r2SCAN+rVV10 predicts that KSn(SO4)F (P-1) has a cell volume V of 253.4 Å³ and a number of formula units Z of 2.
r2SCAN gives KLi2P (Fm-3m, No. 225) a cell volume V of 293.8 Å³, a number of formula units Z of 4 and a volume per atom of 18.36 Å³.
r2SCAN gives SrCd2N2 (P-3m1, No. 164) a cell volume V of 83.32 Å³ and a number of atoms in the cell of 5.
r2SCAN gives TaW10Mo3As (P4/nmm, No. 129) a cell volume V (Z = 2) of 480.9 Å³.
HSE06+D3 gives antifluorite K2ReBr6 (Fm-3m) a cell volume V of 1067 Å³ and a number of atoms in the cell of 36.
r2SCAN gives ScZrNi (Fmmm, No. 69) a cell volume V of 441.6 Å³, a number of formula units Z of 8 and a volume per atom of 18.40 Å³.
LDA+U gives CaMnSe2O8 (C2/m) a cell volume V (Z = 2) of 315.9 Å³.
LAK gives In3GaN4 (P3m1, No. 156) a cell volume V of 120.6 Å³ and a number of formula units Z of 1.
vdW-DF-cx predicts that rock-salt tin telluride (Fm-3m, No. 225) has a cell volume V of 251.6 Å³ and a number of formula units Z of 4.
r2SCAN predicts that NaSmS2 (R-3m, No. 166) has a cell volume V (hexagonal axes) of 284.6 Å³, a number of atoms in the cell of 12 and a volume per atom of 23.72 Å³.
LDA gives Ge2Si (Imm2, No. 44) a cell volume V of 251.9 Å³ and a number of formula units Z of 4.
HSE06 gives Pd3Au3Ag3In5Sn (R3, No. 146) a cell volume V (hexagonal axes) of 906.0 Å³ and a number of atoms in the cell of 45.
SevenNet-0 (machine-learned potential) gives Zr8NO2 (P-3m1, No. 164) a cell volume V (Z = 1) of 208.8 Å³.
r2SCAN gives Hf2ZrNi9 (P63/mmc) a cell volume V of 303.8 Å³, a number of atoms in the cell of 24 and a volume per atom of 12.66 Å³.
HSEsol predicts that MgCrCl6 (R-3, No. 148) has a cell volume V (hexagonal axes, Z = 3) of 501.1 Å³.
HSE12 predicts that Ir2CoNiAl4 (P4mm) has a cell volume V (8 atoms) of 100.7 Å³.
PBEsol gives CdZn3S2Te2 (Pm, No. 6) a cell volume V of 198.3 Å³, a number of formula units Z of 1 and a volume per atom of 24.78 Å³.
PBEsol predicts that diiron carbide (I4/mcm, No. 140) has a cell volume V of 100.7 Å³ and a number of atoms in the cell of 12.
r2SCAN gives VWMnB4 (Imm2, No. 44) a cell volume V of 122.6 Å³ and a number of formula units Z of 2.
r2SCAN gives vanadium disilicide (Cmcm, No. 63) a cell volume V (Z = 4) of 154.6 Å³ and a volume per atom of 12.88 Å³.
r2SCAN+D3(BJ) gives Nb3S3SeTe2 (Cm, No. 8) a cell volume V of 407.8 Å³ and a number of formula units Z of 2.
TM predicts that Pd6TeSe3 (R3, No. 146) has a cell volume V (hexagonal axes, 30 atoms) of 570.0 Å³.
r2SCAN+rVV10 gives Li5B4C6 (C2/m, No. 12) a cell volume V (30 atoms) of 220.2 Å³.
AM05 gives ZnHgS2 (Pmn21) a cell volume V (8 atoms) of 186.7 Å³.
r2SCAN gives LiW2BO8 (P2, No. 3) a cell volume V of 286.1 Å³ and a number of formula units Z of 2.
optB88-vdW predicts that Cu2TeI6 (R-3, No. 148) has a cell volume V (hexagonal axes, Z = 3) of 1012 Å³ and a volume per atom of 37.46 Å³.
r2SCAN+rVV10 predicts that CuAuBi (P-3m1, No. 164) has a cell volume V of 123.7 Å³, a number of formula units Z of 2 and a volume per atom of 20.61 Å³.
r2SCAN gives LaMgNi2Sn2 (P-3m1, No. 164) a cell volume V of 123.5 Å³ and a number of formula units Z of 1.
PBEsol gives LiRu2P (Cmcm, No. 63) a cell volume V (16 atoms) of 201.6 Å³.
LDA gives bismuth sulfide (C2/c, No. 15) a cell volume V of 535.4 Å³ and a number of formula units Z of 4.
PBE+D3(BJ) predicts that antimony telluride (Pnma, No. 62) has a cell volume V of 632.9 Å³ and a number of atoms in the cell of 20.
GFN1-xTB (tight binding) predicts that NbMoS4 (R3m) has a cell volume V (hexagonal axes) of 301.9 Å³ and a number of atoms in the cell of 18.